Calculated properties

revPBE run on rocksalt potassium fluoride finished: highest Γ-point phonon frequency including LO-TO splitting = 284 1/cm, longitudinal-optical (LO) phonon frequency at the Brillouin zone center = 284 1/cm [lab value: zone-centre LO phonon = 326 cm⁻¹ (cubic)]
r2SCAN0 run on rocksalt rubidium fluoride (Fm-3m, No. 225) finished: highest Γ-point phonon frequency including LO-TO splitting = 278 1/cm, longitudinal-optical (LO) phonon frequency at the Brillouin zone center = 278 1/cm [lab value: zone-centre LO phonon = 286 cm⁻¹ (infrared reflectivity oscillator fit)]
HSEsol run on CoTiO3 (cobalt metatitanate) (R-3, No. 148) finished: highest Γ-point phonon frequency including LO-TO splitting = 784 1/cm
revPBE run on scheelite-type barium tungsten oxide finished: highest Γ-point phonon frequency including LO-TO splitting = 897 1/cm
optB88-vdW run on hcp Zn (P63/mmc) (remark: the same as without the splitting, since it has no polar mode) finished: highest Γ-point phonon frequency including LO-TO splitting = 106 1/cm